{"formula": "CuSe2Br6", "sg": "P-1", "xc": "r2SCAN+rVV10 shifted to the HSE06 gap", "calculated onset above band gap [eV]": 0.12, "onset of direct absorption at 10 per μm [eV]": 1.57, "efficiency of an ideal solar cell 0.5 μm thick by direct absorption [%]": 23.4}
{"formula": "AgPd5Ni3", "sg": "I4mm", "xc": "GGA-PBEsol", "volume [Å³ per atom]": 13}
{"formula": "ordered ThSb0.8As0.2", "sg": "R-3m", "xc": "r2SCAN+rVV10", "mean interband ε2 from 800 to 2500 nm": 8.7}
{"formula": "BiMg3N", "sg": "C2/m", "xc": "r²SCAN", "colour CIELAB (L*)": 77, "colour CIELAB (a*)": 0.00, "colour CIELAB (b*)": 3, "colour CIELAB (C*)": 3}